First-principles data

formula; symmetry; system; functional; remark; ETS for O2 dissociation in RPBE [eV]
Cu3AsSe4; I-42m; (102) slab; RPBE; on (102), next to As and Se, at a higher saddle than the lowest, with the bond at 1.45 Å; 1.072